crystal	space group	system	functional	result
MoSb2O6	P-1	hole carriers	r2SCAN + spin-orbit coupling	Seebeck coefficient at 900 K (doping 1e+18 per cm³) 742 μV/K; Seebeck coefficient at 900 K (doping 1e+19 per cm³) 544 μV/K; Seebeck coefficient at 900 K (doping 1e+20 per cm³) 346 μV/K; Seebeck coefficient at 900 K (doping 1e+21 per cm³) 150 μV/K
Ti3Sn7O20	Cmmm	T = 300 K	r²SCAN	lattice thermal conductivity within one 100 nm grain (a) 9.6 W/(m K); lattice thermal conductivity within one 100 nm grain (b) 9.1 W/(m K); lattice thermal conductivity within one 100 nm grain (c) 9.3 W/(m K)